First-principles data

HSE predicts that the (10-2) surface of CuAlO(AsO4) in P21/c (ending in O over O, from the bulk band edges) has a surface electron affinity of 4.18 eV.
r²SCAN predicts that Hg2GeSiP4 in I-4 has a shear modulus of 42.9 GPa, a Young's modulus of 109 GPa, a Poisson ratio of 0.27, a density of 5.97 g/cm³, a hydrostatic bulk modulus of 79.7 GPa and a universal anisotropy index of 0.65.